Within r2SCAN+rVV10, P6/mmm HfB2(11-20) on Pnnm Zr2Se(100) is found to have a work of separation per unit area of 3.04 J m⁻², a minimum distance across the interface d_min of 2.21 Å and a contact potential of 0.45 eV.

monoclinic Tl₂ZnI₄ (P2₁, monoclinic) was studied in r2SCAN and r2SCAN+rVV10 (remark: signs depend on the cell's orientation), where its electro-optic tensor element r41 equals 0.37 pm/V and its electro-optic tensor element r63 equals 0.29 pm/V.